Computed values

* chalcopyrite zinc germanium arsenide, 3d5/2 core orbital of arsenic: HSE06 binding energy relative to the valence band maximum 40.30 eV
* C9H6CoN6O2 (C2/m): r2SCAN+rVV10 crystallographic density D$_{x}$ 1.92 g/cm^3
* eskolaite (chromia): HSE06 largest local moment 2.42 Bohr magnetons, magnetisation μ$_{0M}$ 0.00 T, FM stabilisation energy against the most favourable competing order -58 meV per magnetic atom; vs experimental value: ordered moment = 2.76 μB (corundum, for Cr, extrapolated to 0 K)
* C$_{16}$H$_{28}$Cl$_{2}$Pt (P$\bar{1}$): HSE06 calculated energy band gap 3.93 eV
* Ag$_{3}$In$_{2}$(PO$_{4}$)$_{3}$ (C2/c): r²SCAN average Ag Bader charge 0.74 e, average In Bader charge 2.10 e, average P Bader charge 3.87 e, average O Bader charge -1.50 e
* Ti$_{3}$RuCu$_{2}$ (P4/mmm): r²SCAN bare Drude plasma energy 3.70 eV, smallest principal Drude plasma energy ħω_p 2.57 eV, energy of the lowest plasmon mode 14.12 eV, α$_{s}$ (opaque sample) 46 %, visible transmittance T$_{vis}$ at a film thickness of 10 nm 25 %, width of the hyperbolic region 0.00 eV
* Ag$_{2}$BiAlS$_{4}$ (Pmn2$_{1}$): r²SCAN elastic stiffness constant C$_{44}$ 6.3 GPa, elastic stiffness constant C$_{55}$ 13.8 GPa, elastic stiffness constant C$_{66}$ 13.2 GPa
* Cs3PuCl7 (Cm): r2SCAN+U Cs 5p electron count per atom (filled states) 6.0, normalized first moment of the occupied Cs 5p projected density of states about the VBM -6.52 eV, Pu 6d electron count per atom (filled states) 2.2, Pu 5f electron count per atom (filled states) 4.8, normalized first moment of the occupied Pu 5f projected density of states about the VBM -1.89 eV, Cl 3p electron count per atom (filled states) 5.5
* Sr$_{2}$Pd$_{3}$O$_{8}$ (R$\bar{3}$m): r2SCAN shifted to the HSE06 gap calculated absorption onset relative to the band gap 0.39 eV, direct-transition absorption onset at α = 10 × 10⁴ cm⁻¹ 3.43 eV, direct-transition absorption coefficient α(589 nm) 0.00 per μm, ideal solar cell efficiency for a 0.5 μm thick absorber with direct absorption only 8.6 %
* Ti$_{3}$SnO$_{8}$ (P2), uniaxially strained by +0.75% along [100]: PBEsol atomic volume 10.6 Å3/atom
* Tb$_{2}$SnS$_{5}$ (Pbam): HSE06 carrier concentration n = p in the undoped material at 600 K 6.2e+15 cm^-3, carrier concentration n = p in the undoped material at 900 K 2.7e+17 cm^-3
* γ-PdCl2 (P21/c): r2SCAN+rVV10 average Pd Bader charge 0.71 e, average Cl Bader charge -0.35 e
* IrInSn (F$\bar{4}$3m): r²SCAN Im ε$_{inter}$ at ħω = 0.5 eV 17, Im ε$_{inter}$ at ħω = 0.75 eV 30, Im ε$_{inter}$ at ħω = 1 eV 19, Im ε$_{inter}$ at ħω = 1.25 eV 9.7, Im ε$_{inter}$ at ħω = 1.5 eV 6.0, Im ε$_{inter}$ at ħω = 2 eV 7.7
* Sr$_{5}$Zn$_{2}$In (I4/mcm): r²SCAN E$_{f}$ -0.27 eV atom⁻¹
* Ba$_{3}$Ti$_{2}$O$_{6}$ (I4/mmm), Sn at the Ti position (SnTi), sublattice concentration 1/6: HSE06 (remark: doubtful: the average over energy may be far from the value at the Fermi level itself, and can even change the other way) N(E) within ~0.4 eV of E$_{F}$ 0.143 states/eV per atom
* molybdenum trioxide (100) [Pnma] grown on sodium iodide (110) [Fm$\bar{3}$m]: r2SCAN+rVV10 with HSE06 band edges valence band step from the substrate to the film -2.83 eV, conduction band step from the substrate to the film -4.09 eV
* ThMgGe$_{2}$ (I4/mmm): r²SCAN Mg–Ge nearest-neighbor distance 2.75 angstrom, d$_{NN}$(Ge–Ge) 2.93 angstrom, Th–Ge nearest-neighbor distance 3.08 angstrom
* Cs$_{2}$NaGdBr$_{6}$ (Fm$\bar{3}$m): r2SCAN+rVV10 net spin moment 0.70 μB/atom
* Mg2CdSe3 (Cc), neutral Se vacancy, site 4a at 0.37 0.09 0.12, Se-rich: r2SCAN+rVV10 formation energy before relaxation 4.33 eV, total magnetic moment change ΔM 0.0 Bohr magnetons
* Sc2S3 (C2/m), S vacancy, site 4i at 0.26 0 0.76, in the growth that favours it most: r2SCAN with HSE06 band edges (remark: further charges may be stable) formation energy in the +2 charge state with the Fermi level at the valence band maximum -1.19 eV, formation energy in the +1 charge state with the Fermi level at the valence band maximum 0.67 eV, formation energy in the 0 charge state with the Fermi level at the valence band maximum 2.57 eV
* Ca2RhAl (R3m): r2SCAN+rVV10 Rh–Al nearest-neighbor distance 2.41 angstrom, Ca–Al nearest-neighbor distance 3.14 angstrom, Ca–Rh nearest-neighbor distance 3.14 angstrom
* CuTc$_{2}$O$_{8}$ (P$\bar{1}$): HSE06 magnitude of the largest Cu magnetic moment within atomic spheres 0.77 Bohr magnetons
* RbPbMn2Br8 (P-3): r2SCAN+U+rVV10 net spin moment 0.75 μB/atom
* BaLuCuFeO$_{5}$ (P4mm): r2SCAN+U dν/dP of the highest-wavenumber mode 3.5 cm-1/GPa, Grueneisen coefficient of the highest-lying vibrational mode 0.55, B$_{0}$ 99 GPa
* RhPd$_{2}$Sn$_{2}$ (Cmc2$_{1}$): r²SCAN width of the hyperbolic region 0.00 eV, average interband ε₂ between 800 and 2500 nm 33
* CsHIBr (Pm): r2SCAN+rVV10 distance to the convex hull 53 meV per atom, cohesive energy 2.52 eV atom⁻¹, crystallographic density D$_{x}$ 3.45 g/cm^3, formation energy with SOC -1.003 eV atom⁻¹
* ZrMnPt$_{2}$ (I$\bar{4}$m2): r²SCAN shear modulus of elasticity 70.9 GPa, modulus of elasticity in tension 188 GPa, Poisson's ratio (μ) 0.33, crystallographic density D$_{x}$ 13.6 g/cm^3, modulus of hydrostatic compression 182 GPa, universal anisotropy index (5G_V/G$_{R}$ + K$_{V}$/K$_{R}$ − 6) 0.51
* CaSn4Te5 (Immm), electrons: HSE06 + spin-orbit coupling peak relaxation-time-normalized power factor at 300 K with S at least 100 μV K⁻¹ in absolute value 10 ×10¹⁰ W/(m K² s), peak relaxation-time-normalized power factor at 600 K with S at least 100 μV K⁻¹ in absolute value 31 ×10¹⁰ W/(m K² s)
* TiNb$_{3}$Mn$_{8}$ (Cm): r²SCAN elastic stiffness constant C$_{11}$ 219 GPa, elastic stiffness constant C$_{12}$ 26.1 GPa, elastic stiffness constant C$_{13}$ 52.3 GPa, elastic stiffness constant C$_{22}$ 229 GPa, elastic stiffness constant C$_{23}$ 20.2 GPa, elastic stiffness constant C$_{33}$ 221 GPa
* dizirconium silicide (Zr$_{2}$Si) (I4/mcm), under biaxial strain of +1.6% in the (001) plane: PBEsol lowest ω$_{opt}$(Γ) (< 0 if imaginary) 143.3 1/cm
* LaAu$_{3}$Sc$_{4}$O$_{12}$ (Im$\bar{3}$): HSE06 calculated energy band gap 3.48 eV
* Sc$_{6}$Co$_{5}$Ir (Cmmm): r²SCAN calculated energy band gap 0.00 eV